{"formula": "LiRu₉Pd₂", "sg": "P6̄m2", "xc": "r2SCAN", "mass density [g/cm³]": 11.45, "formation energy ΔE_cp relative to the most competing phases [meV atom⁻¹]": 57, "cohesive energy [eV atom⁻¹]": 5.57, "density of states at the Fermi level [per eV per atom]": 0.82}
{"formula": "Ag₅InTe₄", "sg": "P4̄2m", "xc": "r2SCAN+rVV10", "mass density [g/cm³]": 6.86, "formation energy ΔE_cp relative to the most competing phases [meV atom⁻¹]": 98, "cohesive energy [eV atom⁻¹]": 2.91, "density of states at the Fermi level [per eV per atom]": 0.10}
{"formula": "KNaWO₂F₄", "sg": "P4/nmm", "xc": "r2SCAN", "mass density [g/cm³]": 3.98}
{"formula": "Cr₅B₂", "sg": "Pmmn", "xc": "r2SCAN", "mass density [g/cm³]": 6.57, "formation energy ΔE_cp relative to the most competing phases [meV atom⁻¹]": 31, "cohesive energy [eV atom⁻¹]": 4.47, "density of states at the Fermi level [per eV per atom]": 0.37}
{"formula": "BaRh₂Ge₂", "sg": "I4/mmm", "xc": "revTPSS", "mass density [g/cm³]": 7.86, "density of states at the Fermi level [per eV per atom]": 0.25}
{"formula": "Cu₁₁Mn₁₃O₃₂", "sg": "R32", "xc": "r2SCAN+U", "mass density [g/cm³]": 5.56, "formation energy ΔE_cp relative to the most competing phases [meV atom⁻¹]": 15}
{"formula": "amorphous Si90Al10 oxynitride with 67% N", "xc": "r2SCAN+rVV10", "remark": "a learned potential made the glass", "ρ [g/cm³]": 2.948, "modulus of elasticity [GPa]": 211.054, "average cation coordination number": 4.008, "bond length (mean) [angstrom]": 1.724, "formation energy per atom [eV atom⁻¹]": -1.631}
{"formula": "RuAsSe", "sg": "P21/c", "xc": "r2SCAN", "mass density [g/cm³]": 7.99, "cohesive energy [eV atom⁻¹]": 4.38, "experiment": "density = 8.11 g/cm³ (arsenopyrite type, 298 K, X-ray density)"}
{"formula": "SrLa₂O₄", "sg": "Pnma", "xc": "r2SCAN", "mass density [g/cm³]": 6.12, "formation energy ΔE_cp relative to the most competing phases [meV atom⁻¹]": 43, "cohesive energy [eV atom⁻¹]": 6.44}
{"formula": "HfSiC2", "sg": "Pmm2", "xc": "r2SCAN+rVV10", "mass density [g/cm³]": 7.749, "mean nearest-neighbour distance [angstrom]": 1.832, "unit-cell parameter a [angstrom]": 2.647, "lattice constant b [angstrom]": 3.066, "c-axis length [angstrom]": 6.089, "average nearest-neighbor distance at the 4-coordinate Hf site [angstrom]": 2.455}
{"formula": "aluminum silicon oxynitride glass (Si/(Al+Si) = 0.45, N/(N+O) = 0.3)", "xc": "r2SCAN+rVV10", "remark": "a learned potential made the glass", "ρ [g/cm³]": 2.929, "modulus of elasticity [GPa]": 161, "average cation coordination number": 4.22, "bond length (mean) [angstrom]": 1.766, "formation energy per atom [eV atom⁻¹]": -2.47}
{"formula": "ZnSc₂O₄ spinel", "xc": "r2SCAN", "mass density [g/cm³]": 4.38, "formation energy ΔE_cp relative to the most competing phases [meV atom⁻¹]": 41, "cohesive energy [eV atom⁻¹]": 6.17}